Calculated properties

r2SCAN meta-GGA predicts that La2Ti4O11 [C2/c] has a r2SCAN Eg w/o SOC of 3.64 eV.
r2SCAN meta-GGA gives PtAgPS2 [Cmc2_1] a r2SCAN Eg w/o SOC of 0.44 eV.
r2SCAN meta-GGA predicts that C4H8N6 [P2_1/c] has a r2SCAN Eg w/o SOC of 3.34 eV.
r2SCAN meta-GGA gives KFr4Cl5 [Immm] a r2SCAN Eg w/o SOC of 4.96 eV.
r2SCAN meta-GGA predicts that ScKCl2F2 [P4/mmm] has a r2SCAN Eg w/o SOC of 4.82 eV.
r2SCAN meta-GGA gives Ac2LaRb3O6 [C2/m] a r2SCAN Eg w/o SOC of 3.68 eV.
r2SCAN meta-GGA predicts that HgBiKF6 [P-31c] has a r2SCAN Eg w/o SOC of 3.87 eV.
r2SCAN meta-GGA predicts that SrGeTeO6 [P312] has a r2SCAN Eg w/o SOC of 4.00 eV.
r2SCAN meta-GGA predicts that Cs5KBi2 [P-6m2] has a r2SCAN Eg w/o SOC of 0.13 eV.
r2SCAN meta-GGA predicts that BaTe3S6 [Cmc2_1] has a r2SCAN Eg w/o SOC of 0.71 eV.
r2SCAN meta-GGA predicts that C6H8Cl4N4Pd [P2_1/c] has a r2SCAN Eg w/o SOC of 1.73 eV.
r2SCAN meta-GGA gives C26H24CdF2N8O10 [P-1] a r2SCAN Eg w/o SOC of 3.31 eV.